compound, symmetry, functional, result
CoRuScTi, "P4mm, tetragonal", DFT-r2SCAN, energy above hull 15 meV/atom; cohesive energy 5.49 eV/atom; states at Fermi level 0.31 per eV per atom; unenhanced Sommerfeld coefficient 2.92 mJ/(mol K²); density 7.05 g/cm³
ordered Zr₀.₅Ti₀.₅Pt₃, "P4/mmm, tetragonal", DFT-r2SCAN, energy above hull 14 meV/atom; cohesive energy 6.56 eV/atom; states at Fermi level 0.16 per eV per atom; unenhanced Sommerfeld coefficient 1.52 mJ/(mol K²); density 17.34 g/cm³; formation energy with spin-orbit coupling -0.981 eV/atom
CaCu₃Zn₂, "P6/mmm, hexagonal", DFT-r2SCAN, energy above hull 0.0 meV/atom; cohesive energy 2.98 eV/atom; states at Fermi level 0.35 per eV per atom; unenhanced Sommerfeld coefficient 4.92 mJ/(mol K²); density 6.41 g/cm³
AgCs₂MnSe₄, "Fddd, orthorhombic", r2SCAN+rVV10, energy above hull 103 meV/atom; cohesive energy 3.19 eV/atom; states at Fermi level 0.09 per eV per atom; unenhanced Sommerfeld coefficient 1.68 mJ/(mol K²); density 4.83 g/cm³
LaAg2Al2, P4/nmm, DFT-r2SCAN, energy above hull 25 meV/atom; cohesive energy 3.75 eV/atom; states at Fermi level 0.61 per eV per atom; unenhanced Sommerfeld coefficient 7.15 mJ/(mol K²); density 6.36 g/cm³
CuGa₅Hf, "P4/mmm, tetragonal", DFT-r2SCAN, energy above hull 84 meV/atom; cohesive energy 3.69 eV/atom; states at Fermi level 0.30 per eV per atom; unenhanced Sommerfeld coefficient 5.04 mJ/(mol K²); density 8.47 g/cm³; formation energy with spin-orbit coupling -0.193 eV/atom
LaMg₇, "P-6m2, hexagonal", DFT-r2SCAN, energy above hull 130 meV/atom; cohesive energy 1.96 eV/atom; states at Fermi level 0.67 per eV per atom; unenhanced Sommerfeld coefficient 12.56 mJ/(mol K²); density 2.51 g/cm³
Cu₂Ti₃W, "P4/mmm, tetragonal", DFT-r2SCAN, energy above hull 71 meV/atom; cohesive energy 5.02 eV/atom; states at Fermi level 0.75 per eV per atom; unenhanced Sommerfeld coefficient 10.56 mJ/(mol K²); density 8.40 g/cm³; formation energy with spin-orbit coupling -0.045 eV/atom